DFT results

KNiCl3 [P63cm], (10-10) surface, terminated by Cl over KNiCl; r2SCAN+U; surface energy per unit area: 0.18 J m⁻²
Y3Zr3NiTe2 [P-62m]; r2SCAN; DOS at the Fermi level: 0.66 per eV per atom